Task: estimate the DFT-r2SCAN result for Ni2Cu7Zn3 [I4/mmm, #139].
Answer: shear elastic modulus 55.6 GPa, modulus of elasticity in tension 149 GPa, ν 0.34, mass per unit volume 9.00 g/cc, bulk modulus 159 GPa and universal anisotropy index A^U 2.0

Q: What does DFT-r2SCAN give for TcRhAl2 [Fm-3m]?
A: The shear elastic modulus is 99 GPa and the modulus of elasticity in tension is 257 GPa.